DFT results

formula; theory; interfacial energy per unit area (γ_int) [J/m2]
strontium/In2AsP(110) interface; r²SCAN; -2.68